First-principles data

At the PBEsol with the coupling to phonons level, LuNi2B2C in I4/mmm shows an electronic specific heat coefficient γ of 14.92 mJ/(mol K²). Measurements on it find a Sommerfeld coefficient of 19.5 mJ/(mol K²) (single crystal).